DFT results

formula  symmetry  case  method  calculated band gap [eV]
TiRhNiCu  Pmmm  with the lattice vectors of HfRhNiCu  DFT-HSE06  0.00
CsKPtS2  Imm2  -  DFT-HSE06  2.36
Y2CoF8  C2/m  -  r²SCAN+U  3.84
AgInSb  P4/nmm  -  DFT-HSE06  0.00